Calculated properties

Q: What does r2SCAN+rVV10 give for ZnBeTe₂ (R3m, No. 160)?
A: The energy above hull is 28 meV/atom, the cohesive energy is 3.11 eV/atom, the density is 5.42 g/cm³ and the formation energy with spin-orbit coupling is -0.460 eV/atom.

Q: What does r²SCAN give for TlScSnF₆ (P3, No. 143)?
A: The energy above hull is 65 meV/atom, the cohesive energy is 4.71 eV/atom, the density is 5.10 g/cm³ and the formation energy with spin-orbit coupling is -3.055 eV/atom.

Task: estimate the r2SCAN+U+rVV10 result for RbLiFe₂Cl₈ (C2/m, No. 12).
Answer: energy above hull 26 meV/atom and density 2.48 g/cm³

Q: What does r2SCAN+rVV10 give for C₃₆H₃₀Br₂MnO₂P₂ (P1, No. 1)?
A: The energy above hull is 155 meV/atom, the cohesive energy is 5.15 eV/atom and the density is 1.59 g/cm³.